DFT results

intermetallic Ti$_2$NbBi (#123); r²SCAN; interband ε2 (0.5 eV): 20; interband ε2 (0.75 eV): 36; interband ε2 (1 eV): 42; interband ε2 (1.25 eV): 38; interband ε2 (1.5 eV): 28; interband ε2 (2 eV): 25
Fe2Ni7 (P-62m); r²SCAN; interband ε2 (0.5 eV): 59; interband ε2 (0.75 eV): 44; interband ε2 (1 eV): 35; interband ε2 (1.25 eV): 40; interband ε2 (1.5 eV): 36; interband ε2 (2 eV): 27
Sr$_2$GeSi (#11); r²SCAN; interband ε2 (0.5 eV): 10; interband ε2 (0.75 eV): 10; interband ε2 (1 eV): 11; interband ε2 (1.25 eV): 5.2; interband ε2 (1.5 eV): 5.1; interband ε2 (2 eV): 7.9
CaPdBN (#129); r²SCAN; interband ε2 (0.5 eV): 65; interband ε2 (0.75 eV): 11; interband ε2 (1 eV): 2.9; interband ε2 (1.25 eV): 2.5; interband ε2 (1.5 eV): 5.0; interband ε2 (2 eV): 5.3
intermetallic YMgRh$_2$ (#123); r²SCAN; interband ε2 (3 eV): 9.8; interband ε2 (5 eV): 11
intermetallic Ta$_2$VIr (#225); r²SCAN; interband ε2 (3 eV): 19; interband ε2 (5 eV): 13
Y$_2$Nb$_2$GeSi (#99); r²SCAN; interband ε2 (0.5 eV): 24; interband ε2 (0.75 eV): 17; interband ε2 (1 eV): 15; interband ε2 (1.25 eV): 17; interband ε2 (1.5 eV): 19; interband ε2 (2 eV): 18
body-centered cubic Ra; r²SCAN; interband ε2 (0.5 eV): 21; interband ε2 (0.75 eV): 28; interband ε2 (1 eV): 25; interband ε2 (1.25 eV): 19; interband ε2 (1.5 eV): 16; interband ε2 (2 eV): 13
Nb14S5 (Pnma); r²SCAN; interband ε2 (3 eV): 20; interband ε2 (5 eV): 11
intermetallic Mg$_4$RhCu (#123); r²SCAN; interband ε2 (3 eV): 9.0; interband ε2 (5 eV): 3.3
intermetallic Mn$_3$Fe (#65); r²SCAN; interband ε2 (0.5 eV): 56; interband ε2 (0.75 eV): 46; interband ε2 (1 eV): 33; interband ε2 (1.25 eV): 28; interband ε2 (1.5 eV): 33; interband ε2 (2 eV): 29
intermetallic YTi$_4$Co$_5$ (#123); r²SCAN; interband ε2 (0.5 eV): 52; interband ε2 (0.75 eV): 23; interband ε2 (1 eV): 13; interband ε2 (1.25 eV): 14; interband ε2 (1.5 eV): 17; interband ε2 (2 eV): 21
Ni$_2$Ge (nickel germanide) (#11); r²SCAN; interband ε2 (0.5 eV): 79; interband ε2 (0.75 eV): 51; interband ε2 (1 eV): 38; interband ε2 (1.25 eV): 43; interband ε2 (1.5 eV): 33; interband ε2 (2 eV): 19
Ca$_3$Pd$_2$Si$_4$ (calcium palladium silicide) (#12); r²SCAN; interband ε2 (3 eV): 11; interband ε2 (5 eV): 6.8
Ba$_2$Mg$_4$Ge$_3$Si (#115); r²SCAN; interband ε2 (3 eV): 19; interband ε2 (5 eV): 5.7
MgPt3Zn2 (P4/mmm); r²SCAN; interband ε2 (3 eV): 11; interband ε2 (5 eV): 6.4
IrSnAs (P21/c); r²SCAN; interband ε2 (3 eV): 18; interband ε2 (5 eV): 12
YbCuAl (P-62m); r²SCAN; interband ε2 (3 eV): 11; interband ε2 (5 eV): 4.8
intermetallic SrPdPtGa$_5$ (#44); r²SCAN; interband ε2 (3 eV): 9.1; interband ε2 (5 eV): 6.9
intermetallic LaZn$_2$Al (#38); r²SCAN; interband ε2 (3 eV): 13; interband ε2 (5 eV): 6.8
intermetallic VRhGa$_2$ (#123); r²SCAN; interband ε2 (0.5 eV): 52; interband ε2 (0.75 eV): 30; interband ε2 (1 eV): 26; interband ε2 (1.25 eV): 23; interband ε2 (1.5 eV): 39; interband ε2 (2 eV): 20
Ni7Cu (Fm-3m); r²SCAN; interband ε2 (0.5 eV): 56; interband ε2 (0.75 eV): 35; interband ε2 (1 eV): 30; interband ε2 (1.25 eV): 27; interband ε2 (1.5 eV): 24; interband ε2 (2 eV): 19
intermetallic YIr$_4$Zn$_8$ (#139); r²SCAN; interband ε2 (3 eV): 12; interband ε2 (5 eV): 7.5
Ti4ZnSi7 (I-4m2); r²SCAN; interband ε2 (3 eV): 21; interband ε2 (5 eV): 16
intermetallic Mg$_5$Au$_3$ (#140); r²SCAN; interband ε2 (0.5 eV): 116; interband ε2 (0.75 eV): 88; interband ε2 (1 eV): 59; interband ε2 (1.25 eV): 54; interband ε2 (1.5 eV): 38; interband ε2 (2 eV): 17
ErPtGe (erbium platinum germanide) (#62); r²SCAN; interband ε2 (3 eV): 11; interband ε2 (5 eV): 9.6
intermetallic Ti$_3$RhPdIn$_3$ (#174); r²SCAN; interband ε2 (0.5 eV): 63; interband ε2 (0.75 eV): 46; interband ε2 (1 eV): 47; interband ε2 (1.25 eV): 38; interband ε2 (1.5 eV): 30; interband ε2 (2 eV): 20
intermetallic PtPb$_3$Bi (#136); r²SCAN+rVV10; interband ε2 (3 eV): 16; interband ε2 (5 eV): 6.2
NiAsSe (P213); r²SCAN; interband ε2 (3 eV): 24; interband ε2 (5 eV): 8.2
Sm$_2$Al$_3$Ge$_4$ (samarium aluminum germanide) (#64); r²SCAN; interband ε2 (0.5 eV): 45; interband ε2 (0.75 eV): 38; interband ε2 (1 eV): 43; interband ε2 (1.25 eV): 44; interband ε2 (1.5 eV): 42; interband ε2 (2 eV): 34
Pd15Cu4Ag (P4/mmm); r²SCAN; interband ε2 (0.5 eV): 68; interband ε2 (0.75 eV): 38; interband ε2 (1 eV): 33; interband ε2 (1.25 eV): 26; interband ε2 (1.5 eV): 24; interband ε2 (2 eV): 17
intermetallic BaMg$_3$Zn$_2$ (#191); r²SCAN; interband ε2 (0.5 eV): 148; interband ε2 (0.75 eV): 59; interband ε2 (1 eV): 45; interband ε2 (1.25 eV): 40; interband ε2 (1.5 eV): 26; interband ε2 (2 eV): 12